DFT results

dielectric-dependent PBE0 gives Si₀.₇La₀.₃O₁.₈₅ on a 1L-WS₂ substrate (remark: a learned potential made the glass; this method failed its lab check) a calculated forbidden gap width of the dielectric of 7.901 eV.
dielectric-dependent PBE0 predicts that amorphous Ti0.6Ta0.4O2.2 on Si (remark: a learned potential made the glass; this method failed its lab check) has a calculated forbidden gap width of the dielectric of 4.979 eV.
dielectric-dependent PBE0 gives Si₃N₄ on a GaSb substrate (remark: a learned potential made the glass; this method failed its lab check) a calculated forbidden gap width of the dielectric of 4.655 eV.
dielectric-dependent PBE0 gives Sm₀.₉Nb₀.₁O₁.₆ on a 4H-SiC substrate (remark: a learned potential made the glass; 4f levels left out) a calculated forbidden gap width of the dielectric of 5.39 eV.